Compound  Space group  Theory  Mean separation ⟨d⟩ between calcium and its 10 closest neighbors [angstrom]
Ba₂SrCaO₈  Immm, no. 71  r2SCAN  2.603